Ni1 S8 Ti4 (#12), (100) surface plane, terminated by half a plane of S, with half a plane of Ti, half a plane of Ti, half a plane of S and S beneath; DFT-r2SCAN; E_vac − E_F 5.3 eV
Cu4 Ge4 Sc3 (#71), (100) surface plane, Cu4 Ge4 Sc3-terminated, with Cu4 Ge4 Sc3 beneath; DFT-r2SCAN; E_vac − E_F 4.3 eV
Al2 Os1 Re2 (#139), (110) surface plane; DFT-r2SCAN; E_vac − E_F 5.0 eV
Zr2Rh2N (P-3m1), (0001) surface; DFT-r2SCAN; E_vac − E_F 4.0 eV
Ag7In6 (R-3m), (01-12) surface; DFT-r2SCAN; E_vac − E_F 4.2 eV
Sb1 Sc4 Te4 (#12), (201) surface plane; r²SCAN+rVV10; E_vac − E_F 4.2 eV
Cu3AsS4 (Pmn21), (100) surface, ending in Cu2S2 over CuAsS2; DFT-r2SCAN; E_vac − E_F 5.8 eV
Y2SnN (R-3m), (11-20) surface, 5.2 Å film; DFT-r2SCAN; E_vac − E_F 2.8 eV
Ge2 Ni1 Pr1 (#63), (010) surface plane, Ge-terminated, with Pr beneath; DFT-r2SCAN; E_vac − E_F 4.5 eV
Al1 Ga2 Ni2 (#164), (01-11) surface plane, no spin; DFT-r2SCAN; E_vac − E_F 4.5 eV
Gd2 Ge2 Pd1 (#12), (20-1) surface plane; DFT-r2SCAN; E_vac − E_F 3.0 eV
AgCu2SbSe4 (I-42m), (101) surface, ending in Se over Cu; DFT-r2SCAN; E_vac − E_F 5.6 eV
Al1 Hf2 Mn3 (#166), (02-21) surface plane; DFT-r2SCAN; E_vac − E_F 4.2 eV
Fe2 Ni1 Pd1 (#139), (100) surface plane, 7.2 Å film; DFT-r2SCAN; E_vac − E_F 4.4 eV
Co1 Ga1 Ge2 Ni1 (#156), (11-20) surface plane, no spin; DFT-PBEsol; E_vac − E_F 4.6 eV
Ni4 P2 Sc1 (#166), (0001) surface plane, no spin; DFT-r2SCAN; E_vac − E_F 4.4 eV